Simulation summary

[OFR2] tetragonal Y₈AuGe₅ (yttrium gold germanide) in I-4, Ga incorporated on the Ge sublattice (site 1 of 2), 1/10 substitution: electronic DOS in a window of about ±0.4 eV centered on the Fermi energy = 0.601 states/eV per atom
[r2SCAN] orthorhombic intermetallic Sr₃LaIn₂ in Pmc2₁: single-crystal elastic constant C44 = 7.5 GPa, single-crystal elastic constant C55 = 19.0 GPa, single-crystal elastic constant C66 = 15.6 GPa
[r2SCAN+rVV10] I4₁/a CaMoO₄(001)/P2₁/m HfS₃(001): work of interfacial separation = 0.250 J m⁻², shortest interatomic distance across the interface = 2.97 Å, interface dipole (ID) = 0.195 eV
[r2SCAN] trigonal Sn₄Si₃C in P3m1: lowest Γ-point phonon frequency excluding acoustic modes (imaginary reported as negative) = 47.02 cm-1
[r2SCAN] SrPtZn2 in R-3m: imaginary part of the dielectric constant due to interband transitions at 3 eV = 6.5, imaginary part of the dielectric constant due to interband transitions at 5 eV = 4.4
[r2SCAN] orthorhombic SrNb₂Se₄ (strontium niobium selenide) in Pbcm: total magnetic moment per atom = 0.00 μB per atom
[r2SCAN] orthorhombic intermetallic Zr₂Ti₁₉Al₃₉ in Pmm2: volume per atom = 16.0 Å^3/atom
[r2SCAN + spin-orbit coupling] V4NiAuC2 in P-6m2: orbital moment of Ni for c-axis magnetisation = 0.015 μ_B
[PBEsol] tetragonal Ta₃Si₂ (tantalum silicide) in P4/mbm: Debye temperature from elastic constants = 408.5 K
[r2SCAN] orthorhombic MgScCrS₄ (magnesium scandium chromium sulfide) in Imma: E_f = -1.63 eV per atom
[r2SCAN+rVV10] TlCuIrBr6 in C2: energy above the hull (EAH) = 59 meV per atom, cohesive energy = 3.02 eV per atom, density ρ = 5.87 g/cc, SOC-corrected formation energy = -0.448 eV per atom
[PET-OMat-S (machine-learned potential)] cubic intermetallic CaPtSn in P2₁3: longitudinal sound speed in the polycrystalline material = 2.983 km/s, v_t (polycrystal) = 1.444 km/s, Debye temperature from elastic constants = 162.0 K
[HSE06] triclinic PtSi₃As₂ in P1, C incorporated on the As sublattice, crystallographic site 1a located at 0.94, 0.56, 0.59: trap level E_t − E_v (0/-) = 0.00 eV, trap depth E_c − E_t (0/-) = 0.76 eV
[r2SCAN] melt-quenched amorphous Fe₅₉Co₁₈Nb₁₆P₇ (remark: a learned potential made the glass): density ρ = 7.93 g/cc
[r2SCAN] ScNiZn2 in F-43m: Sc 3d projected DOS at the Fermi level (states/eV per Sc atom) = 1.03, Ni 3d projected DOS at the Fermi level (states/eV per Ni atom) = 0.60, Zn 3d projected DOS at the Fermi level (states/eV per Zn atom) = 0.014
[r2SCAN] monoclinic In₃CrZr₃S₈ (indium chromium zirconium sulfide) in P2₁/m: total magnetic moment per atom = 0.00 μB per atom